Compound, Space group, Theory, Depth of absorption at 30.4 nm by TDDFT [nm], Depth of absorption at 58.4 nm by TDDFT [nm], Reflectance at 30.4 nm by TDDFT [%], Reflectance at 58.4 nm by TDDFT [%]
Re₄RuAl₂, I4/mmm, r2SCAN meta-GGA, 38.1, 5.8, 0.36, 31.3